{"compound": "rhombohedral CoCrTe₆", "space_group": "R3̄, No. 148", "method": "DFT-r2SCAN", "dNN(Co–Te) [Å]": 2.55, "dNN(Cr–Te) [Å]": 2.76}
{"compound": "rhombohedral YCu₈Ag₃", "space_group": "R3m, No. 160", "method": "DFT-r2SCAN", "shortest Cu–Cu bond length [Å]": 2.43, "dNN(Cu–Ag) [Å]": 2.82, "dNN(Y–Cu) [Å]": 2.90}
{"compound": "tetragonal LaNi₂Sn₂", "space_group": "I4/mmm, No. 139", "method": "DFT-r2SCAN", "dNN(Ni–Sn) [Å]": 2.51, "dNN(La–Ni) [Å]": 3.43}
{"compound": "Bi5Ga2O12", "space_group": "C2/m", "method": "DFT-r2SCAN", "dNN(Ga–O) [Å]": 1.96, "dNN(Bi–O) [Å]": 2.12}
{"compound": "tetragonal RbNaPa₂S₅", "space_group": "I4/mcm, No. 140", "method": "r2SCAN+rVV10", "dNN(Na–S) [Å]": 2.60, "dNN(Pa–S) [Å]": 2.69, "dNN(Rb–S) [Å]": 3.56}
{"compound": "Ca3Mg7Ir4", "space_group": "C2/m", "method": "DFT-r2SCAN", "dNN(Mg–Ir) [Å]": 2.60, "dNN(Ca–Ir) [Å]": 2.97}
{"compound": "rhombohedral Cs₂TlScBr₆", "space_group": "R3̄, No. 148", "method": "r2SCAN+rVV10", "dNN(Sc–Br) [Å]": 2.65, "dNN(Tl–Br) [Å]": 3.17, "dNN(Cs–Br) [Å]": 3.65}
{"compound": "Tb5Rh4Ge10", "space_group": "P4/mbm", "method": "DFT-r2SCAN", "dNN(Rh–Ge) [Å]": 2.43, "shortest Ge–Ge bond length [Å]": 2.47, "dNN(Tb–Ge) [Å]": 2.92}
{"compound": "triclinic C₁₆H₂₀CuMo₆N₆O₂₂", "space_group": "P1̄, No. 2", "method": "r2SCAN+rVV10", "dNN(Cu–N) [Å]": 2.00}
{"compound": "orthorhombic Ba₃PdSb₂", "space_group": "Pnma, No. 62", "method": "r2SCAN+rVV10", "dNN(Pd–Sb) [Å]": 2.87, "dNN(Ba–Pd) [Å]": 3.27}
{"compound": "tetragonal Cu₂ZnSnSe₄ (CZTSe)", "space_group": "I4̄2m, No. 121", "method": "DFT-r2SCAN", "dNN(Cu–Se) [Å]": 2.41, "dNN(Zn–Se) [Å]": 2.47, "dNN(Sn–Se) [Å]": 2.59}
{"compound": "cubic Ba₂PdNbO₆", "space_group": "Fm3̄m, No. 225", "method": "DFT-r2SCAN", "dNN(Nb–O) [Å]": 1.98, "dNN(Pd–O) [Å]": 2.11, "dNN(Ba–O) [Å]": 2.90}